First-principles data

According to r2SCAN meta-GGA, hexagonal intermetallic Mo2Rh3Pt3 in P-6m2 has a reflectance (450 nm) of 71 %, a reflectance (550 nm) of 64 %, a reflectance (633 nm) of 64 % and a reflectance (650 nm) of 64 %.
According to r2SCAN meta-GGA, tetragonal intermetallic Sc5Mg2Cu2In in P4/mbm has a field gradient Vzz (Mg) of 0.67 ×10²¹ V/m², a field gradient's asymmetry (Mg) of 0.54, a quadrupole coupling size (Mg) of 3.23 MHz, a highest NQR line (Mg) of 0.921 MHz, a field gradient Vzz (Cu) of 2.13 ×10²¹ V/m² and a field gradient's asymmetry (Cu) of 0.97.
According to r2SCAN meta-GGA, Ti3Ni2Ga3 in P-62m has a quadrupole coupling size (Ni) of 5.59 MHz, a highest NQR line (Ni) of 2.79 MHz, a field gradient Vzz (Ga) of -5.79 ×10²¹ V/m², a field gradient's asymmetry (Ga) of 0.57, a quadrupole coupling size (Ga) of 23.9 MHz and a highest NQR line (Ga) of 12.6 MHz.
At the PET-OMat-S (machine-learned potential) level, RhCoP in P4/nmm shows a lowest optical phonon at the zone centre (negative if imaginary) of 110.2 cm⁻¹.
According to r²SCAN+rVV10, rhombohedral cesium actinium bismuth sulfide Cs4Ac3BiS8 in R-3m has an energy above hull of 7 meV/atom, a cohesive energy of 4.48 eV/atom, a density of 5.20 g/cm³ and a formation energy with spin-orbit coupling of -1.847 eV/atom.
At the r2SCAN meta-GGA level, Sr3Pt4Ge4 in Immm shows a resistivity times mean free path along worst axis of 56.2 ×10⁻¹⁶ Ω m².
According to r2SCAN meta-GGA, LiMgAlF6 in P321 has an isochoric specific heat at 298 K of 1.01 J/(g K).
According to r2SCAN meta-GGA, the (100) cubic iron telluride FeTe2 surface in Pa-3 (top layer half a layer of Fe, then Te) has a work function of 4.95 eV.
At the r2SCAN meta-GGA level, tetragonal zirconium titanium arsenide ZrTiAs in I4/mmm shows a nearest neighbours (Ti–Ti) of 2.67 Å, a nearest neighbours (Ti–As) of 2.69 Å and a nearest neighbours (Zr–As) of 2.77 Å.
According to r2SCAN meta-GGA, Nb3B2 in P4/mbm (at 300 K) has a median free path (heat carriers) of 260 nm, a median speed (heat carriers) of 3.4 km/s and a median lifetime (heat carriers) of 79 ps.
According to r2SCAN meta-GGA, IrSn on Si(110) has an interface energy of -0.45 J/m².
According to OFR2, ZrAsSe in C2/m has a density of states within about 0.4 eV of the Fermi level of 0.206 states/eV per atom.
At the r²SCAN + spin-orbit coupling level, cubic intermetallic VFe2Co in F-43m shows an orbital moments (spins along a, V) of -0.016 μB and an orbital moments (spins along a, Co) of 0.059 μB.
At the r²SCAN + spin-orbit coupling level, Fe2IrCu in Cmmm shows an orbital moments (spins along a, Fe) of 0.059 μB and an orbital moments (spins along b, Fe) of 0.063 μB.
At the HSE06 + spin-orbit coupling level, tetragonal strontium tin selenide Sr3SnSe4 in P4/mmm shows a undoped conductivity over relaxation time (a, 600 K) of 0.0014 ×10¹⁸ per Ω m s and a undoped conductivity over relaxation time (a, 900 K) of 0.048 ×10¹⁸ per Ω m s.
At the DFT-LDA level, tetragonal Hf3Nb2C3N2 in I4/mmm shows a density of states within about 0.2 eV of the Fermi level of 0.325 states/eV per atom.